We ran MACE-MPA-0+D3(BJ) (machine-learned potential) on Rb2PtCl4 (P4/mmm) and found that its cell volume V is 223.1 Å³ and its number of atoms in the cell is 7. When WMo2Ta2HfC6 (Pm, No. 6) is calculated with DFT (PBEsol), the unit cell volume is 129.2 Å³, the number of atoms in the cell is 12 and the volume per atom is 10.76 Å³. When Ta3P5 (Cmcm, No. 63) is calculated with HISS+SOC, the unit cell volume is 588.3 Å³, the number of formula units Z is 4 and the volume per atom is 18.39 Å³. We ran DFT (PBE) on HfTi2Si3C6 (Cm) and found that its unit cell volume is 295.0 Å³ and its number of atoms in the cell is 24. When L10 HgPd is calculated with DFT-LDA, the volume of the conventional unit cell is 33.01 Å³, the number of atoms in the cell is 2 and the volume per atom is 16.50 Å³. We ran PET-OMat-S (machine-learned potential) on Zr5AgSb3 (P63/mcm) and found that its cell volume is 388.5 Å³ and its number of formula units Z is 2. We ran r2SCAN meta-GGA on ZrCs2I6 (Fm-3m, No. 225) and found that its volume of the conventional unit cell is 1653 Å³ and its number of formula units Z is 4. We ran OFR2 on SnRaO3 (Pm-3m, No. 221) and found that its unit cell volume (Z = 1) is 72.73 Å³ and its volume per atom is 14.55 Å³. When α-PbO2-type SnO2 (Pbcn) is calculated with DFT (PBEsol), the volume of the conventional unit cell is 143.2 Å³ and the number of formula units Z is 4. When AlCr2As (P21, No. 4) is calculated with SevenNet-l3i5 (machine-learned potential), the unit cell volume (Z = 2) is 109.7 Å³. We ran MACE-MPA-0 (machine-learned potential) on VCo2 (P-3m1) and found that its unit cell volume (3 atoms) is 34.49 Å³. We ran r2SCAN meta-GGA on Al8HfSc3 (P3m1, No. 156) and found that its unit-cell volume is 212.5 Å³, its number of atoms in the cell is 12 and its volume per atom is 17.71 Å³. When NiCo (Pm-3m, No. 221) is calculated with r2SCAN meta-GGA, the unit cell volume is 21.94 Å³, the number of formula units Z is 1 and the volume per atom is 10.97 Å³. We ran MACE-MPA-0 (machine-learned potential) on Pd3Co3Mn2 (P-4m2, No. 115) and found that its unit cell volume is 107.8 Å³ and its number of atoms in the cell is 8. When Ru2TiWO8 (P2/m, No. 10) is calculated with DFT (PBEsol), the unit cell volume (Z = 1) is 127.1 Å³ and the volume per atom is 10.59 Å³. We ran DFT (PBEsol) on WGeSi (I4mm, No. 107) and found that its volume of the conventional unit cell (6 atoms) is 85.01 Å³. When Cs2Ba4CuZn4Ge5Si24 (I-4) is calculated with r2SCAN meta-GGA, the unit cell volume (80 atoms) is 1736 Å³. We ran DFT (PBEsol) on CdC4N2H4Cl2 (C2/m, No. 12) and found that its unit cell volume (Z = 2) is 337.7 Å³. We ran MACE-MPA-0 (machine-learned potential) on SnCe3O8 (P4/mmm, No. 123) and found that its cell volume V is 156.7 Å³ and its number of atoms in the cell is 12. When CdIrRbH6 (P312, No. 149) is calculated with r2SCAN meta-GGA, the cell volume V (9 atoms) is 127.4 Å³. We ran r2SCAN meta-GGA on PbSiO4 (P2221) and found that its unit cell volume is 212.1 Å³ and its number of atoms in the cell is 12. When GeBi4Te7 (P-3m1, No. 164) is calculated with rVV10, the unit cell volume (Z = 1) is 417.4 Å³. We ran DFT (PBE) on Cu and found that its conventional cell volume (4 atoms) is 48.32 Å³. When GaZn2Mo (P4/mmm, No. 123) is calculated with r2SCAN meta-GGA, the unit-cell volume (Z = 1) is 57.06 Å³.